Calculated properties

K2Sn(AsO4)2 (P-3)
functional: r2SCAN+SOC
magnitude of the valence-band spin splitting: 0.00 meV
spin-splitting parameter α of the valence band: 0.00 eV Å
conduction-band spin splitting: 0.00 meV
spin-splitting strength α in the conduction band: 0.00 eV Å

Cs2KVF6 (R-3m)
functional: r2SCAN+U
remark: without LO-TO splitting
ω_max(Γ): 521 cm^-1

Sr3Te2S (I4/mmm)
functional: r2SCAN+rVV10
shear modulus G: 26.1 GPa
Young's modulus E: 64.2 GPa
lateral contraction ratio ν: 0.23
ρ: 4.49 g/cm³
bulk modulus under hydrostatic loading: 40.0 GPa
AU: 0.82

SrGeBr6 (Fm-3m)
functional: DFT (r2SCAN)
min. optical phonon freq. at Γ (imag. as negative): -39.79 cm^-1
ne − no: 0.000

NiSiO3 (C2/c)
functional: BEEF-vdW
hole effective mass (harmonic mean over directions): 2.322 m0
highest spin moment of any atom: 1.634 μB

Te2Se (P6_3mc), two-dimensional (2D) nanosheet, 1L
functional: r2SCAN+D3(BJ)
cleavage energy: 0.36 J/m^2

Al2SeO6 (P2_12_12)
functional: hybrid DFT (HSE06)
calculated Eg (direct): 4.96 eV
ρ: 4.78 g/cm³

ordered Mg2Sn0.75Si0.25 (Pm-3m)
functional: r2SCAN shifted to the HSE06 gap
direct absorption coefficient at 589 nm: 5.7 per μm
ideal solar conversion efficiency of a 0.5 micron thick PV cell without phonon-assisted absorption: 2.8 %